Simulation summary

[r2SCAN] HfTiSn (P63/mmc): modulus of the titanium nuclear quadrupole coupling e²Qq/h = 33.3 MHz, Ti NQR frequency ν_NQR (highest line) = 7.14 MHz, electric field gradient Vzz at Sn = 6.14 ×10²¹ V/m², EFG asymmetry (Sn) = 0.00
[r2SCAN] CsGdP4O12 (P21/c): modulus of the gadolinium nuclear quadrupole coupling e²Qq/h = 364 MHz, Gd NQR frequency ν_NQR (highest line) = 199 MHz
[r2SCAN] lanthanum cobalt nickel phosphide La2Co3NiP4 (P-4m2): modulus of the nickel nuclear quadrupole coupling e²Qq/h = 12.8 MHz, Ni NQR frequency ν_NQR (highest line) = 6.39 MHz
[r2SCAN+rVV10] cesium silver copper bromide CsAgCu2Br4 (I222): modulus of the bromine nuclear quadrupole coupling e²Qq/h = 124 MHz, Br NQR frequency ν_NQR (highest line) = 70.7 MHz
[r2SCAN] lanthanum platinum copper boride La2Pt6CuB (R-3m): modulus of the copper nuclear quadrupole coupling e²Qq/h = 34.5 MHz, Cu NQR frequency ν_NQR (highest line) = 17.2 MHz, electric field gradient Vzz at B = -0.30 ×10²¹ V/m², EFG asymmetry (B) = 0.00, modulus of the boron nuclear quadrupole coupling e²Qq/h = 0.291 MHz, B NQR frequency ν_NQR (highest line) = 0.146 MHz
[r2SCAN] La2Pd2GeAs (P-6m2): modulus of the germanium nuclear quadrupole coupling e²Qq/h = 14.9 MHz, Ge NQR frequency ν_NQR (highest line) = 2.48 MHz, electric field gradient Vzz at As = -9.75 ×10²¹ V/m², EFG asymmetry (As) = 0.00, modulus of the arsenic nuclear quadrupole coupling e²Qq/h = 73.3 MHz, As NQR frequency ν_NQR (highest line) = 36.6 MHz
[r2SCAN+rVV10] K8H3Br4Cl (R-3m): modulus of the chlorine nuclear quadrupole coupling e²Qq/h = 2.17 MHz, Cl NQR frequency ν_NQR (highest line) = 1.08 MHz
[r2SCAN] L10 MgIn: modulus of the indium nuclear quadrupole coupling e²Qq/h = 79.0 MHz, In NQR frequency ν_NQR (highest line) = 13.2 MHz